Computed values

formula, symmetry, method, result
orthorhombic vanadium gallium antimonide V6GaSb, Amm2, DFT-r2SCAN, convex hull distance ΔE_hull 76 meV/atom; cohesion energy 4.38 eV/atom; total density of states (TDOS) at EF 0.52 per eV per atom; Sommerfeld constant without mass enhancement 9.84 mJ/(mol K²); ρ_calc 7.19 g cm⁻³; formation enthalpy with spin-orbit coupling -0.201 eV/atom
Ti6MnRh5, Cmmm, DFT-r2SCAN, convex hull distance ΔE_hull 38 meV/atom; cohesion energy 5.58 eV/atom; total density of states (TDOS) at EF 0.99 per eV per atom; Sommerfeld constant without mass enhancement 28.0 mJ/(mol K²); ρ_calc 8.21 g cm⁻³
cubic Au-Ga compound Au7Ga, Fm-3m, DFT-r2SCAN, convex hull distance ΔE_hull 40 meV/atom; cohesion energy 3.37 eV/atom; total density of states (TDOS) at EF 0.31 per eV per atom; Sommerfeld constant without mass enhancement 5.92 mJ/(mol K²); ρ_calc 17.32 g cm⁻³; formation enthalpy with spin-orbit coupling -0.017 eV/atom
rhombohedral La-Pt-Ga-Al compound LaPt4GaAl2, R-3m, DFT-r2SCAN, convex hull distance ΔE_hull 69 meV/atom; cohesion energy 5.63 eV/atom; total density of states (TDOS) at EF 0.24 per eV per atom; Sommerfeld constant without mass enhancement 4.48 mJ/(mol K²); ρ_calc 12.15 g cm⁻³; formation enthalpy with spin-orbit coupling -1.015 eV/atom
orthorhombic Sc-Mg-Pt compound ScMgPt, Cmcm, DFT-r2SCAN, convex hull distance ΔE_hull 9 meV/atom; cohesion energy 4.75 eV/atom; total density of states (TDOS) at EF 0.61 per eV per atom; Sommerfeld constant without mass enhancement 4.32 mJ/(mol K²); ρ_calc 7.85 g cm⁻³; formation enthalpy with spin-orbit coupling -0.930 eV/atom
tetragonal barium strontium gallium oxide Ba2SrGaO, P4/mmm, r2SCAN+rVV10, convex hull distance ΔE_hull 70 meV/atom; cohesion energy 3.81 eV/atom; total density of states (TDOS) at EF 0.33 per eV per atom; Sommerfeld constant without mass enhancement 3.90 mJ/(mol K²); ρ_calc 4.98 g cm⁻³
Ag5PTe6, C2/m, r2SCAN+rVV10, convex hull distance ΔE_hull 61 meV/atom; cohesion energy 2.86 eV/atom; total density of states (TDOS) at EF 0.48 per eV per atom; Sommerfeld constant without mass enhancement 13.6 mJ/(mol K²); ρ_calc 7.66 g cm⁻³; formation enthalpy with spin-orbit coupling 0.009 eV/atom
Ca2Co3Rh2B4, Fmmm, DFT-r2SCAN, convex hull distance ΔE_hull 51 meV/atom; cohesion energy 5.33 eV/atom; total density of states (TDOS) at EF 0.40 per eV per atom; Sommerfeld constant without mass enhancement 10.2 mJ/(mol K²); ρ_calc 6.37 g cm⁻³